DFT results

Q: What does r2SCAN give for Ni8Ga2Sb (space group C2/m, No. 12)?
A: The volume of the conventional unit cell is 258.5 Å³ and the number of formula units Z is 2.

Q: What does PET-MAD-S 1.6 (machine-learned potential) give for TiHfO4 (space group F-43m, No. 216)?
A: The volume of the conventional unit cell is 645.6 Å³ and the number of formula units Z is 4.

Q: What does MACE-MPA-0 (machine-learned potential) give for BeHg3S3Te (space group Pmm2, No. 25)?
A: The volume of the conventional unit cell is 175.9 Å³ and the number of atoms in the cell is 8.

Q: What does PET-MAD-S 1.6 (machine-learned potential) give for ScIn4N5 (space group I-4m2)?
A: The volume of the conventional unit cell is 308.2 Å³, the number of formula units Z is 2 and the volume per atom is 15.41 Å³.

Q: What does r2SCAN+U give for Mn4B6O13 (space group I-43m)?
A: The volume of the conventional unit cell is 441.6 Å³, the number of formula units Z is 2 and the volume per atom is 9.600 Å³.

Task: estimate the BEEF-vdW result for Zr2TaSe4Te2 (space group C2/m, No. 12).
Answer: volume of the conventional unit cell 509.9 Å³ and number of atoms in the cell 18

Task: estimate the PBE result for Y2Cr5Mn (space group R3m, No. 160).
Answer: volume of the conventional unit cell (hexagonal axes, 72 atoms) 1119 Å³

Q: What does r2SCAN give for Y2Ni2In (space group Cmmm, No. 65)?
A: The volume of the conventional unit cell (10 atoms) is 203.4 Å³.

Q: What does r2SCAN give for NiMn4N5 (space group I4/mmm, No. 139)?
A: The volume of the conventional unit cell is 180.8 Å³ and the number of formula units Z is 2.

Task: estimate the rev-vdW-DF2 result for InAu2Sb (space group Pm, No. 6).
Answer: volume of the conventional unit cell 90.43 Å³ and number of atoms in the cell 4

Q: What does r2SCAN give for Sc5FeCu4 (space group P4/mmm)?
A: The volume of the conventional unit cell (10 atoms) is 169.3 Å³ and the volume per atom is 16.93 Å³.

Q: What does GFN1-xTB (tight binding) give for Sn6O (space group P-31c, No. 163)?
A: The volume of the conventional unit cell is 251.2 Å³ and the number of atoms in the cell is 14.

Task: estimate the vdW-DF2 result for NaH3Se2O6 (space group P21/c, No. 14).
Answer: volume of the conventional unit cell 303.8 Å³ and number of formula units Z 2

Task: estimate the MACE-MPA-0 (machine-learned potential) result for Y3Se2S2 (space group C2/m).
Answer: volume of the conventional unit cell 379.6 Å³, number of atoms in the cell 14 and volume per atom 27.11 Å³

Task: estimate the LDA result for WAlB (space group Cmcm).
Answer: volume of the conventional unit cell 135.1 Å³ and number of formula units Z 4

Task: estimate the PBE result for SiGe (space group P-6m2, No. 187).
Answer: volume of the conventional unit cell 175.5 Å³ and number of formula units Z 4

Task: estimate the PBEsol result for In4AlBN6 (space group P3m1).
Answer: volume of the conventional unit cell (12 atoms) 156.7 Å³

Q: What does PBEsol give for MgCd2ZnTe4 (space group Amm2)?
A: The volume of the conventional unit cell is 516.9 Å³, the number of formula units Z is 2 and the volume per atom is 32.31 Å³.

Task: estimate the MACE-MPA-0 (machine-learned potential) result for In2Ga2AsSb3 (space group P3m1, No. 156).
Answer: volume of the conventional unit cell 252.0 Å³ and number of atoms in the cell 8

Task: estimate the r2SCAN result for Mn2Co8AlIn5 (space group P2/m).
Answer: volume of the conventional unit cell 221.5 Å³ and number of atoms in the cell 16

Task: estimate the r2SCAN result for Ba3Pt2Zn2 (space group Immm, No. 71).
Answer: volume of the conventional unit cell 406.6 Å³, number of formula units Z 2 and volume per atom 29.04 Å³

Task: estimate the EAM (force field) result for Ag5Cu2 (space group C2/m).
Answer: volume of the conventional unit cell 222.1 Å³, number of atoms in the cell 14 and volume per atom 15.86 Å³

Task: estimate the r2SCAN result for LaPt2GeSb (space group P4/nmm, No. 129).
Answer: volume of the conventional unit cell 210.7 Å³ and number of atoms in the cell 10

Q: What does PBEsol+D4 give for KRb3Li4Te4 (space group Amm2, No. 38)?
A: The volume of the conventional unit cell is 722.2 Å³ and the number of formula units Z is 2.

Task: estimate the r2SCAN+rVV10 result for Rb2K3NaCl6 (space group C2/m).
Answer: volume of the conventional unit cell 731.8 Å³ and number of atoms in the cell 24

Q: What does LDA give for Ba4NiP (space group P2/m)?
A: The volume of the conventional unit cell is 237.1 Å³ and the number of atoms in the cell is 6.

Task: estimate the r2SCAN result for Cd3Si2I6F8 (space group P-3, No. 147).
Answer: volume of the conventional unit cell 555.4 Å³ and number of formula units Z 1

Q: What does BEEF-vdW give for SrZn (space group R-3m, No. 166)?
A: The volume of the conventional unit cell (hexagonal axes, Z = 6) is 424.7 Å³.

Q: What does r2SCAN give for tetragonal SrC2?
A: The volume of the conventional unit cell is 114.4 Å³, the number of atoms in the cell is 6 and the volume per atom is 19.07 Å³.

Task: estimate the PET-MAD-S 1.6 (machine-learned potential) result for Ba2ZnSb2 (space group Ibam).
Answer: volume of the conventional unit cell 715.9 Å³ and number of formula units Z 4

Task: estimate the PET-OMat-S+D3(BJ) (machine-learned potential) result for HgIn2PbI3Cl (space group Cm, No. 8).
Answer: volume of the conventional unit cell 557.3 Å³ and number of formula units Z 2

Task: estimate the r2SCAN result for InTe (space group Fm-3m, No. 225).
Answer: volume of the conventional unit cell (8 atoms) 241.6 Å³